Within r²SCAN, tetragonal Mo₂NbZr [No. 123] is found to have a bulk modulus of 181 GPa.
tetragonal Sn₄RhNi [No. 123] was studied in r²SCAN, where its bulk modulus equals 103 GPa.